Calculated properties

| Formula | Symmetry | Theory | Result |
|---|---|---|---|
| SrZrO3 | R-3 | r2SCAN | magnitude of CQ(Zr) 8.98 MHz; frequency of the uppermost Zr NQR line 2.69 MHz; principal component of the electric field gradient at the oxygen site 1.13 ×10²¹ V/m²; (Vxx − Vyy)/Vzz at the O site 0.72; magnitude of CQ(O) 0.698 MHz; frequency of the uppermost O NQR line 0.193 MHz |
| ZrPd4Zn2In | P4/mmm | r2SCAN | magnitude of CQ(Pd) 115 MHz; frequency of the uppermost Pd NQR line 34.4 MHz; principal component of the electric field gradient at the indium site 2.41 ×10²¹ V/m²; (Vxx − Vyy)/Vzz at the In site 0.00; magnitude of CQ(In) 45.0 MHz; frequency of the uppermost In NQR line 7.49 MHz |
| Y2Fe3Al | P6_3/mmc | r2SCAN | magnitude of CQ(Al) 3.59 MHz; frequency of the uppermost Al NQR line 1.08 MHz |
| Mg6ZnGa | Amm2 | r2SCAN | magnitude of CQ(Ga) 13.7 MHz; frequency of the uppermost Ga NQR line 6.85 MHz |
| BaIr2Zn | R3m | r2SCAN | magnitude of CQ(Zn) 36.9 MHz; frequency of the uppermost Zn NQR line 11.1 MHz |
| SrAuZn2In | Imm2 | r2SCAN | magnitude of CQ(In) 103 MHz; frequency of the uppermost In NQR line 16.8 MHz |
| LaRh2AsP | P4/nmm | r2SCAN | magnitude of CQ(As) 3.52 MHz; frequency of the uppermost As NQR line 1.76 MHz; principal component of the electric field gradient at the phosphorus site -3.35 ×10²¹ V/m²; (Vxx − Vyy)/Vzz at the P site 0.00 |
| K2LiAsI6 | R-3 | r²SCAN+rVV10 | magnitude of CQ(Li) 0.0098 MHz; frequency of the uppermost Li NQR line 0.0049 MHz; principal component of the electric field gradient at the arsenic site -0.37 ×10²¹ V/m²; (Vxx − Vyy)/Vzz at the As site 0.00; magnitude of CQ(As) 2.80 MHz; frequency of the uppermost As NQR line 1.40 MHz |
| Ba2Pd | Pnnm | r2SCAN | magnitude of CQ(Pd) 36.3 MHz; frequency of the uppermost Pd NQR line 9.64 MHz |
| Cu2Au3Zn2 | C2/m | r2SCAN | magnitude of CQ(Zn) 19.4 MHz; frequency of the uppermost Zn NQR line 5.80 MHz |
| CsCaErBr6 | P312 | r²SCAN+rVV10 | magnitude of CQ(Ca) 0.090 MHz; frequency of the uppermost Ca NQR line 0.019 MHz; principal component of the electric field gradient at the bromine site -7.10 ×10²¹ V/m²; (Vxx − Vyy)/Vzz at the Br site 0.98; magnitude of CQ(Br) 53.0 MHz; frequency of the uppermost Br NQR line 30.5 MHz |
| Ca2RuIr3Ga4 | P-4m2 | r2SCAN | magnitude of CQ(Ru) 84.6 MHz; frequency of the uppermost Ru NQR line 25.4 MHz |
| ScZnGa5 | P4/mmm | r2SCAN | magnitude of CQ(Zn) 2.19 MHz; frequency of the uppermost Zn NQR line 0.657 MHz |
| SrCa2MgPd | P4/mmm | r2SCAN | magnitude of CQ(Ca) 3.85 MHz; frequency of the uppermost Ca NQR line 0.823 MHz; principal component of the electric field gradient at the magnesium site -2.87 ×10²¹ V/m²; (Vxx − Vyy)/Vzz at the Mg site 0.00; magnitude of CQ(Mg) 13.8 MHz; frequency of the uppermost Mg NQR line 4.15 MHz |
| MgZrInAl | Pmmm | r2SCAN | magnitude of CQ(Zr) 4.62 MHz; frequency of the uppermost Zr NQR line 1.23 MHz; principal component of the electric field gradient at the indium site 12.3 ×10²¹ V/m²; (Vxx − Vyy)/Vzz at the In site 0.70; magnitude of CQ(In) 229 MHz; frequency of the uppermost In NQR line 36.5 MHz |
| BaCeTcN4 | P2_1/m | r2SCAN | magnitude of CQ(Tc) 21.9 MHz; frequency of the uppermost Tc NQR line 3.66 MHz |
| NaRuF6 | R-3 | r2SCAN | magnitude of CQ(Ru) 4.96 MHz; frequency of the uppermost Ru NQR line 1.49 MHz; principal component of the electric field gradient at the fluorine site 14.1 ×10²¹ V/m²; (Vxx − Vyy)/Vzz at the F site 0.04 |
| ZrTiPdCu | P4mm | r2SCAN | magnitude of CQ(Ti) 8.89 MHz; frequency of the uppermost Ti NQR line 1.91 MHz; principal component of the electric field gradient at the palladium site -6.37 ×10²¹ V/m²; (Vxx − Vyy)/Vzz at the Pd site 0.00; magnitude of CQ(Pd) 102 MHz; frequency of the uppermost Pd NQR line 30.5 MHz |
| MgGaRhO4 | P4_122 | r2SCAN | magnitude of CQ(Ga) 10.5 MHz; frequency of the uppermost Ga NQR line 5.82 MHz; principal component of the electric field gradient at the rhodium site 1.25 ×10²¹ V/m²; (Vxx − Vyy)/Vzz at the Rh site 0.16 |
| SrReH9 | P6_3/mmc | r2SCAN | magnitude of CQ(Re) 219 MHz; frequency of the uppermost Re NQR line 65.8 MHz |
| Sr2BiPoO6 | P2_1/c | r2SCAN | magnitude of CQ(Bi) 42.4 MHz; frequency of the uppermost Bi NQR line 6.66 MHz; principal component of the electric field gradient at the polonium site -2.62 ×10²¹ V/m²; (Vxx − Vyy)/Vzz at the Po site 1 |
| C10H12ClF6N4OPPtS | P-1 | r²SCAN+rVV10 | magnitude of CQ(Cl) 44.4 MHz; frequency of the uppermost Cl NQR line 22.3 MHz |
| MnCoP | Pnma | r2SCAN | magnitude of CQ(Co) 8.81 MHz; frequency of the uppermost Co NQR line 1.88 MHz; principal component of the electric field gradient at the phosphorus site 1.49 ×10²¹ V/m²; (Vxx − Vyy)/Vzz at the P site 0.81 |
| ScNiZn | Cmcm | r2SCAN | magnitude of CQ(Ni) 5.36 MHz; frequency of the uppermost Ni NQR line 2.68 MHz; principal component of the electric field gradient at the zinc site 7.07 ×10²¹ V/m²; (Vxx − Vyy)/Vzz at the Zn site 0.53; magnitude of CQ(Zn) 20.8 MHz; frequency of the uppermost Zn NQR line 5.96 MHz |
| BaCaPd10 | Pmmm | r2SCAN | magnitude of CQ(Ca) 2.66 MHz; frequency of the uppermost Ca NQR line 0.570 MHz |
| Ca2Ni3CuGe4 | P-4m2 | r2SCAN | magnitude of CQ(Cu) 8.67 MHz; frequency of the uppermost Cu NQR line 4.34 MHz |
| C9H25IN3NaO | C2/m | r²SCAN+rVV10 | magnitude of CQ(O) 8.44 MHz; frequency of the uppermost O NQR line 2.30 MHz; principal component of the electric field gradient at the iodine site -6.03 ×10²¹ V/m²; (Vxx − Vyy)/Vzz at the I site 0.25; magnitude of CQ(I) 100 MHz; frequency of the uppermost I NQR line 29.7 MHz |
| BaTiNiP2 | I-4m2 | r2SCAN | magnitude of CQ(Ti) 21.8 MHz; frequency of the uppermost Ti NQR line 4.68 MHz; principal component of the electric field gradient at the nickel site 2.71 ×10²¹ V/m²; (Vxx − Vyy)/Vzz at the Ni site 0.00; magnitude of CQ(Ni) 10.6 MHz; frequency of the uppermost Ni NQR line 5.31 MHz |
| SrPdSbO6 | P312 | r2SCAN | magnitude of CQ(Sb) 69.4 MHz; frequency of the uppermost Sb NQR line 20.8 MHz; principal component of the electric field gradient at the oxygen site 9.33 ×10²¹ V/m²; (Vxx − Vyy)/Vzz at the O site 0.86; magnitude of CQ(O) 5.77 MHz; frequency of the uppermost O NQR line 1.56 MHz |
| RbLiOs2O8 | C2/m | r2SCAN | magnitude of CQ(Li) 0.068 MHz; frequency of the uppermost Li NQR line 0.034 MHz |
| CsMgSbTe3 | Cmc21 | r²SCAN+rVV10 | magnitude of CQ(Mg) 3.24 MHz; frequency of the uppermost Mg NQR line 0.955 MHz; principal component of the electric field gradient at the antimony site -1.63 ×10²¹ V/m²; (Vxx − Vyy)/Vzz at the Sb site 0.66; magnitude of CQ(Sb) 21.5 MHz; frequency of the uppermost Sb NQR line 6.00 MHz |
| FeRh2Pd | P4/mmm | r2SCAN | magnitude of CQ(Pd) 34.7 MHz; frequency of the uppermost Pd NQR line 10.3 MHz |